Simulation summary

At the r²SCAN+U level, the manganese titanium oxide Mn<sub>2</sub>TiO<sub>4</sub> (Pnma) shows a magnetic moment of 0.00 μB per formula unit.

According to r2SCAN, the potassium indium iodide KInI<sub>4</sub> (I-42m) has a magnetic moment of 0.00 μB per formula unit.

At the r2SCAN level, the nickel aluminum zirconium nitride Ni<sub>2</sub>AlZr<sub>2</sub>N<sub>5</sub> (C2/m) shows a magnetic moment of 0.00 μB per formula unit.

At the optB86b-vdW level, Si<sub>2</sub>S<sub>3</sub>Cl<sub>2</sub> (C2/m) shows a magnetic moment of 0.00 μB per formula unit.

According to r²SCAN+rVV10, the gallium aluminum telluride GaAlTe<sub>3</sub> (Cc) has a magnetic moment of 0.00 μB per formula unit.

At the r2SCAN level, OsCuC<sub>5</sub>N<sub>6</sub>O (I4mm) (remark: another spin order may be lower) shows a magnetic moment of 1.00 μB per formula unit.

According to r²SCAN+rVV10, the rubidium manganese fluoride Rb<sub>2</sub>MnF<sub>8</sub> (Pnma) (remark: the magnetic order is undecided) has a magnetic moment of 1.00 μB per formula unit.

According to r²SCAN+D3, LiEuPSe4 (Ama2) (remark: in its own antiferromagnetic order) has a magnetic moment of 0.00 μB per formula unit.

According to r2SCAN, Ti2Pd3 (C2/m) has a magnetic moment of 1.26 μB per formula unit.

According to PBEsol, intermetallic Ti<sub>6</sub>Fe<sub>7</sub> (R-3m) (remark: another spin order may be lower) has a magnetic moment of 5.09 μB per formula unit.

At the LDA level, CuCo3Al2 (P4/mmm) (remark: another spin order may be lower) shows a magnetic moment of 0.73 μB per formula unit.

At the r²SCAN+U level, the potassium molybdenum fluoride KMo<sub>2</sub>F<sub>7</sub> (Fm-3m) shows a magnetic moment of 0.00 μB per formula unit.

At the HSE06 level, Ruddlesden-Popper Ba<sub>2</sub>PbO<sub>4</sub> (I4/mmm) shows a magnetic moment of 0.00 μB per formula unit.

At the r2SCAN level, intermetallic Y<sub>2</sub>IrAl<sub>3</sub> (P6<sub>3</sub>/mmc) shows a magnetic moment of 0.40 μB per formula unit.

According to PBE, YbClF (P4/nmm) has a magnetic moment of 0.00 μB per formula unit.

According to r²SCAN+D4, GeSeS (P2<sub>1</sub>/c) has a magnetic moment of 0.00 μB per formula unit.

At the r²SCAN+U level, Mg<sub>4</sub>Mn<sub>5</sub>Te<sub>3</sub>O<sub>18</sub> (C2/c) shows a magnetic moment of 0.00 μB per formula unit.

According to PBEsol, intermetallic FePd<sub>2</sub>Be<sub>15</sub> (P3m1) has a magnetic moment of 0.66 μB per formula unit.

According to r2SCAN, the thallium gadolinium sulfide TlGdS<sub>2</sub> (R-3m) has a magnetic moment of 0.00 μB per formula unit.

According to HSE06, the barium gallium nitride Ba<sub>3</sub>Ga<sub>2</sub>N<sub>4</sub> (Pnna) has a magnetic moment of 0.00 μB per formula unit.

At the r²SCAN+rVV10 level, the sodium copper manganese oxide NaCuMn<sub>2</sub>O<sub>6</sub> (Cmcm) (remark: the magnetic order is undecided) shows a magnetic moment of 0.00 μB per formula unit.

At the r2SCAN level, L12 TaCo<sub>3</sub> (Pm-3m) shows a magnetic moment of 1.82 μB per formula unit.

According to r²SCAN+rVV10, intermetallic CuPdNi<sub>2</sub> (P2/m) (remark: another spin order may be lower) has a magnetic moment of 1.57 μB per formula unit.

According to r²SCAN+rVV10, the scandium bismuth telluride Sc<sub>4</sub>Bi<sub>3</sub>Te (Cmmm) has a magnetic moment of 0.00 μB per formula unit.

According to r²SCAN+U+rVV10, the cesium vanadium chloride Cs<sub>2</sub>VCl<sub>5</sub> (P4/mmm) has a magnetic moment of 0.00 μB per formula unit.

According to EV93, brannerite UTi<sub>2</sub>O<sub>6</sub> has a magnetic moment of 2.00 μB per formula unit.

At the r2SCAN level, TaMoCN (P3m1) shows a magnetic moment of 0.00 μB per formula unit.

According to r2SCAN, the titanium phosphide Ti<sub>5</sub>P<sub>3</sub> (P6<sub>3</sub>/mcm) (remark: the magnetic order is undecided) has a magnetic moment of 1.0 μB per formula unit.

At the r2SCAN level, the cobalt silver tin antimonide CoAgSnSb (Pmn2<sub>1</sub>) (remark: another spin order may be lower) shows a magnetic moment of 1.04 μB per formula unit.

At the r2SCAN level, Li2In3 (P4/mmm) shows a magnetic moment of 0.00 μB per formula unit.

According to r2SCAN, PbGe<sub>12</sub>Si<sub>11</sub>O<sub>48</sub> (C2) has a magnetic moment of 0.00 μB per formula unit.

At the r2SCAN level, the beryllium titanium nitride Be<sub>5</sub>TiN<sub>4</sub> (Pnnm) shows a magnetic moment of 0.00 μB per formula unit.